Task: estimate the r²SCAN result for SnAsO₅H (space group P1̄, triclinic).
Answer: average volume of tin atoms by Bader partitioning 9.7 Å^3, average volume of hydrogen atoms by Bader partitioning 2.0 Å^3, average volume of arsenic atoms by Bader partitioning 7.5 Å^3 and average volume of oxygen atoms by Bader partitioning 16.0 Å^3

Task: estimate the r2SCAN+rVV10 result for TlIrO3 (space group R-3).
Answer: average volume of thallium atoms by Bader partitioning 26.3 Å^3, average volume of iridium atoms by Bader partitioning 11.9 Å^3 and average volume of oxygen atoms by Bader partitioning 12.8 Å^3

Task: estimate the r2SCAN+U result for ZnSnVF6 (space group P-31c).
Answer: average volume of zinc atoms by Bader partitioning 8.6 Å^3, average volume of tin atoms by Bader partitioning 20.1 Å^3, average volume of vanadium atoms by Bader partitioning 10.6 Å^3 and average volume of fluorine atoms by Bader partitioning 14.9 Å^3

Task: estimate the r²SCAN result for La3NiAl (space group P42/mnm).
Answer: average volume of lanthanum atoms by Bader partitioning 28.7 Å^3, average volume of nickel atoms by Bader partitioning 20.0 Å^3 and average volume of aluminum atoms by Bader partitioning 29.8 Å^3

Task: estimate the r2SCAN+rVV10 result for PdPbBr₅ (space group C2/c, monoclinic).
Answer: average volume of lead atoms by Bader partitioning 26.2 Å^3, average volume of palladium atoms by Bader partitioning 15.3 Å^3 and average volume of bromine atoms by Bader partitioning 33.6 Å^3

Q: What does r²SCAN give for Au₂PdSr₄ (space group Cm, monoclinic)?
A: The average volume of strontium atoms by Bader partitioning is 24.9 Å^3, the average volume of palladium atoms by Bader partitioning is 42.4 Å^3 and the average volume of gold atoms by Bader partitioning is 43.2 Å^3.

Task: estimate the r2SCAN+rVV10 result for YSbTe (space group Pnma, orthorhombic).
Answer: average volume of yttrium atoms by Bader partitioning 16.3 Å^3, average volume of antimony atoms by Bader partitioning 30.6 Å^3 and average volume of tellurium atoms by Bader partitioning 37.4 Å^3

Task: estimate the r²SCAN result for In₂Au₆Si (space group R3̄m, rhombohedral).
Answer: average volume of gold atoms by Bader partitioning 21.1 Å^3, average volume of indium atoms by Bader partitioning 18.6 Å^3 and average volume of silicon atoms by Bader partitioning 10.6 Å^3

Q: What does r²SCAN give for SnNi₅Mn₂ (space group Pbam, orthorhombic)?
A: The average volume of manganese atoms by Bader partitioning is 10.8 Å^3, the average volume of nickel atoms by Bader partitioning is 12.4 Å^3 and the average volume of tin atoms by Bader partitioning is 16.2 Å^3.

Task: estimate the r²SCAN result for Rh3In2Ga (space group Cmmm).
Answer: average volume of rhodium atoms by Bader partitioning 17.4 Å^3, average volume of indium atoms by Bader partitioning 14.7 Å^3 and average volume of gallium atoms by Bader partitioning 11.6 Å^3

Q: What does r²SCAN give for ScHf2Ni9 (space group R-3m)?
A: The average volume of scandium atoms by Bader partitioning is 10.8 Å^3, the average volume of hafnium atoms by Bader partitioning is 13.5 Å^3 and the average volume of nickel atoms by Bader partitioning is 13.0 Å^3.

Task: estimate the r²SCAN result for MnY₃B₇ (space group Cmcm, orthorhombic).
Answer: average volume of yttrium atoms by Bader partitioning 13.7 Å^3, average volume of manganese atoms by Bader partitioning 10.2 Å^3 and average volume of boron atoms by Bader partitioning 10.7 Å^3

Task: estimate the r²SCAN result for Ca2AuAs2 (space group C2/m).
Answer: average volume of calcium atoms by Bader partitioning 14.4 Å^3, average volume of gold atoms by Bader partitioning 27.6 Å^3 and average volume of arsenic atoms by Bader partitioning 30.9 Å^3

Task: estimate the r²SCAN result for Cu₂IrSc₈ (space group C2/m, monoclinic).
Answer: average volume of scandium atoms by Bader partitioning 14.1 Å^3, average volume of iridium atoms by Bader partitioning 42.6 Å^3 and average volume of copper atoms by Bader partitioning 33.6 Å^3

Task: estimate the r2SCAN+rVV10 result for MgSnAsP (space group I212121).
Answer: average volume of magnesium atoms by Bader partitioning 7.0 Å^3, average volume of tin atoms by Bader partitioning 23.5 Å^3, average volume of arsenic atoms by Bader partitioning 37.6 Å^3 and average volume of phosphorus atoms by Bader partitioning 35.9 Å^3

Q: What does r²SCAN give for Pd6BiSb (space group P4/mmm)?
A: The average volume of palladium atoms by Bader partitioning is 16.3 Å^3, the average volume of bismuth atoms by Bader partitioning is 18.9 Å^3 and the average volume of antimony atoms by Bader partitioning is 17.6 Å^3.